First-principles data

formula	space group	system	method	remark	result	measured
lithium technetium oxide Li$_{3}$TcO$_{4}$	Pmmn, #59	-	r²SCAN	-	Tc 4d PDOS per atom integrated over occupied states 4.6; mean energy of the filled technetium 4d states measured from the valence band edge -4.76 eV; O 2p PDOS per atom integrated over occupied states 5.0; mean energy of the filled oxygen 2p states measured from the valence band edge -4.14 eV	-
Cu3Au-type ScPt$_{3}$	-	-	r²SCAN	-	absolute Raman efficiency of the dominant peak 0 ×10⁻⁹ per cm per sr; Raman efficiency summed over all modes 0 ×10⁻⁹ per cm per sr	-
Ti2FePtSb2	I-42d	holes	HSE06 + SOC	-	thermoelectric power at 300 K and a carrier density of 1e+18 cm⁻³ 597 μV K⁻¹; thermoelectric power at 300 K and a carrier density of 1e+19 cm⁻³ 406 μV K⁻¹; thermoelectric power at 300 K and a carrier density of 1e+20 cm⁻³ 249 μV K⁻¹; thermoelectric power at 300 K and a carrier density of 1e+21 cm⁻³ 121 μV K⁻¹	-
amorphous As$_{40}$Ge$_{20}$Te$_{40}$	-	-	r2SCAN+rVV10	a learned potential made the glass; this method failed its lab check; its conductivities tend to be low	Allen–Feldman thermal conductivity κ$_{AF}$ at T = 600 K 0.137 W/(m·K)	-
hafnium zirconium tantalum silicide HfZrTa$_{2}$Si$_{2}$	I4mm, #107	-	HSE06	without LO-TO splitting	top zone-centre optical mode 365 cm^-1	-
Ta2NbV3Mn6	Cmmm	+3% biaxial strain in the (010) plane	HSE06	-	cell volume per atom 13.3 Å^3/atom	-
UO2F2	R-3m	electrons	HSE06 + SOC	The electrons are so heavy that they may hop rather than move in bands, which the calculation assumes	thermoelectric power at 900 K and a carrier density of 1e+18 cm⁻³ -909 μV K⁻¹; thermoelectric power at 900 K and a carrier density of 1e+19 cm⁻³ -711 μV K⁻¹; thermoelectric power at 900 K and a carrier density of 1e+20 cm⁻³ -512 μV K⁻¹; thermoelectric power at 900 K and a carrier density of 1e+21 cm⁻³ -313 μV K⁻¹	-
Ba3Zr2S7	I4/mmm	-	r2SCAN + SOC	The undoped crystal's own electrons and holes change the coefficient by 10 μV/K or more up to 10¹⁸ per cm³ at 600 K and up to 10¹⁹ at 900 K, and the second set's often at heavier doping and lower temperature too. Those values, of which some even have their sign reversed, hang on the gap, and on giving electrons and holes the same relaxation time. r2SCAN usually makes a gap too narrow. HSE06 gives these bands a gap of 1.24 eV	intrinsic thermopower at 600 K -530 μV K⁻¹; intrinsic thermopower at 900 K -376 μV K⁻¹	-
C$_{2}$H$_{8}$CaO$_{6}$P$_{2}$	C2/c, #15	-	r2SCAN+rVV10	-	electron effective mass along the b axis 0.56 m0; electron effective mass m$_{e}$* at 3° from c 0.58 m0; m$_{e}$* at 3° from the (100) plane normal 0.64 m0	-
Ra2H2Te	I4/mmm	at 300 K	r2SCAN+rVV10	-	grain-interior phonon thermal conductivity parallel to a at 100 nm grain size 2.2 W/(m·K); lattice contribution to the thermal conductivity along b within one grain of size 100 nm 2.2 W/(m·K); c-axis lattice thermal conductivity of a single 100 nm grain 1.2 W/(m·K)	-
RbUO$_{2}$(NO$_{3}$)$_{3}$	R-3c, #167	-	r²SCAN	-	incompressibility 13 GPa	-
trigonal KLiSO$_{4}$	-	-	r²SCAN	signs depend on the cell's orientation	ionic contribution to the clamped EO tensor element r$_{33}$ -0.75 pm/V; ionic contribution to the clamped EO tensor element r$_{51}$ 0.19 pm/V; ionic contribution to the clamped EO tensor element r$_{13}$ 0.15 pm/V; ionic contribution to the clamped EO tensor element r$_{11}$ -0.08 pm/V	-
Ta$_{5}$WRu$_{4}$ intermetallic	P4/mmm, #123	-	r²SCAN	-	elastic stiffness C11 331 GPa; elastic stiffness C12 255 GPa; elastic stiffness C13 201 GPa; elastic stiffness C33 383 GPa; elastic stiffness C44 91.8 GPa; elastic stiffness C66 90.7 GPa	-
strontium tantalum niobium oxide Sr$_{2}$TaNb$_{4}$O$_{9}$	P4/mmm, #123	-	r²SCAN	-	VLT (10 nm film) 48 %; bandwidth of hyperbolic dispersion 0.49 eV; avg. Im ε$_{inter}$ for λ from 800 to 2500 nm 7.4	-
iridium aluminum indium oxide Ir$_{2}$AlInO$_{8}$	P-1, #2	-	PBEsol	-	cell volume per atom 10.8 Å^3/atom	-
spinel ZnCr$_{2}$O$_{4}$	-	-	r2SCAN+U	-	average chromium spin moment with its induced spin polarisation included 3 μ_B	-
corundum-type Cr$_{2}$O$_{3}$	-	for T = 300 K	r2SCAN+U	-	lattice thermal conductivity κ$_{L}$ 56 W/(m·K); lattice thermal conductivity without isotope scattering 57 W/(m·K); polycrystalline lattice thermal conductivity (100 nm grain size) 25 W/(m·K); phononic thermal diffusivity 19 mm²/s; heat capacity at constant volume (C$_{v}$) 3.01 MJ/(m³ K); specific-heat-weighted anharmonic phonon linewidth in percent of frequency 0.46	thermal conductivity 7.5 W/(m K) (ceramic)
Co$_{3}$O$_{3}$(PO$_{4}$)	R3m, #160	-	r2SCAN+U	-	d$_{NN}$(P–O) 1.52 Å; d$_{NN}$(Co–O) 1.80 Å	-
Y2CoSn3	Cm	-	r²SCAN	-	Y 4d projected DOS at the Fermi level (states/eV per Y atom) 0.59; Co 3d projected DOS at the Fermi level (states/eV per Co atom) 0.84; Sn 5s projected DOS at the Fermi level (states/eV per Sn atom) 0.032; Sn 5p projected DOS at the Fermi level (states/eV per Sn atom) 0.24	-
Fe$_{39}$Co$_{31}$B$_{20}$Cr$_{10}$ glass	-	-	r²SCAN	a learned potential made the glass	harmonic heat capacity at 500 K 0.495 J/(g K); harmonic heat capacity at 600 K 0.503 J/(g K)	-
Tl3TmSc2Te6	C2/m	-	r2SCAN+rVV10 shifted to the HSE06 gap	-	refractive index along c* at a wavelength of 589 nm 3.82; index of refraction for b-polarized light (589 nm) 3.92; refractive index along the a axis at 589 nm 3.92	-
TiVO3	R3c	(11-20) surface	RPBE	-	E$_{ads}$(H) from RPBE -0.41 eV; E$_{ads}$(O) from RPBE -1.10 eV; RPBE adsorption energy difference E$_{ads}$(H) − E$_{ads}$(O) 0.70 eV	-
C$_{7}$H$_{5}$BrO$_{2}$	P2$_{1}$/c, #14	-	r2SCAN+rVV10	-	Bader partial charge averaged over C sites 0.22 e; Bader partial charge averaged over H sites 0.21 e; Bader partial charge averaged over O sites -1.24 e; Bader partial charge averaged over Br sites -0.09 e	-
La3Rh9Sn3Si2	P-62m	-	r²SCAN	-	(ρλ)_max (worst transport axis) 80.1 ×10⁻¹⁶ Ω m²	-